Crystal & Space group & Method & Result \\
\hline
In2AlGaSe4 & I-42m & MS2 & volume of the unit cell 403.7 Å³; number of atoms in the cell 16 \\
TaNb & R-3m & OFR2 & volume of the unit cell (hexagonal axes) 328.2 Å³; number of formula units Z 9; volume per atom 18.23 Å³ \\
BiSb3Te6 & Cm & PBE+D3(BJ) & volume of the unit cell 640.3 Å³; number of atoms in the cell 20 \\
Pb4S2SeTe & Pm & GGA-PBEsol & volume of the unit cell 231.4 Å³; number of formula units Z 1 \\
aluminum tantalate & Cmc21 & MACE-MPA-0 (machine-learned potential) & volume of the unit cell (24 atoms) 293.9 Å³ \\
ScNiSi2 & Cmcm & r²SCAN & volume of the unit cell 235.4 Å³; number of atoms in the cell 16 \\
alpha-Ga2O3 & R-3c & GGA-PBE & volume of the unit cell (hexagonal axes) 303.2 Å³; number of atoms in the cell 30 \\
Mg2Ag3In3 & P-6m2 & GGA-PBE & volume of the unit cell (Z = 1) 166.5 Å³ \\
LuIr2BeB & P4/nmm & r²SCAN & volume of the unit cell (Z = 2) 136.1 Å³ \\
TaV2In & F-43m & r²SCAN & volume of the unit cell (16 atoms) 269.8 Å³ \\
CoNiCu2 & P4mm & EAM (force field) & volume of the unit cell 45.75 Å³; number of formula units Z 1; volume per atom 11.44 Å³ \\
SnSi3 & R-3m & GGA-PBEsol & volume of the unit cell (hexagonal axes) 298.4 Å³; number of formula units Z 3 \\
manganese dioxide & P42nm & MACE-MPA-0 (machine-learned potential) & volume of the unit cell 58.69 Å³; number of formula units Z 2; volume per atom 9.782 Å³ \\
Pb2OPo & P4/nmm & GGA-PBEsol & volume of the unit cell (Z = 2) 215.3 Å³ \\
K2NbI8 & C2/m & r2SCAN+rVV10 & volume of the unit cell (22 atoms) 1029 Å³ \\
La3Al5O12 & Ia-3d & HSE & volume of the unit cell (160 atoms) 1898 Å³ \\
CsClF6 & R-3 & HSE & volume of the unit cell (hexagonal axes) 446.9 Å³; number of atoms in the cell 24 \\
RbTaSICl3 & P1 & GGA-PBEsol & volume of the unit cell (Z = 1) 216.8 Å³; volume per atom 30.97 Å³ \\
CaAs2 & P21/m & GGA-PBEsol & volume of the unit cell (Z = 2) 131.9 Å³; volume per atom 21.98 Å³ \\
diamond cubic silicon & Fd-3m & PET-OMat-S (machine-learned potential) & volume of the unit cell 163.4 Å³; number of atoms in the cell 8; volume per atom 20.42 Å³ \\
C12H16N2O5 & P-1 & r2SCAN+rVV10 & volume of the unit cell 595.7 Å³; number of formula units Z 2 \\
Co8SiGe3 & P-6m2 & r²SCAN & volume of the unit cell 131.7 Å³; number of atoms in the cell 12; volume per atom 10.97 Å³ \\
Cd2HgZn2Te5 & R3m & PET-OMAD-S+D3(BJ) (machine-learned potential) & volume of the unit cell (hexagonal axes) 917.4 Å³; number of atoms in the cell 30 \\
NaNbS2 & R3m & r2SCAN+rVV10 & volume of the unit cell (hexagonal axes, Z = 3) 211.4 Å³ \\
WV2S5Te & Cm & HSE06+D3(BJ) & volume of the unit cell 318.1 Å³; number of formula units Z 2; volume per atom 17.67 Å³ \\
VSTe & P-6m2 & r2SCAN+rVV10 & volume of the unit cell 129.1 Å³; number of formula units Z 2; volume per atom 21.52 Å³ \\
In2AlGaSe6 & P1 & GGA-PBEsol & volume of the unit cell 264.8 Å³; number of formula units Z 1; volume per atom 26.48 Å³ \\
Rb2PbCd2Se4 & C2/m & PET-MAD-S 1.6 (machine-learned potential) & volume of the unit cell (Z = 2) 569.9 Å³ \\
Li2V3Si3O10 & C2/c & r2SCAN+U & volume of the unit cell 780.5 Å³; number of formula units Z 4 \\
aluminum niobate & P-4m2 & GGA-PBE & volume of the unit cell 60.44 Å³; number of formula units Z 1 \\
WSnMo2S8 & P-6m2 & r2SCAN+D3(BJ) & volume of the unit cell 227.8 Å³; number of formula units Z 1 \\
Mg2Zn3S5 & R3m & MACE-MPA-0 (machine-learned potential) & volume of the unit cell (hexagonal axes) 642.5 Å³; number of formula units Z 3 \\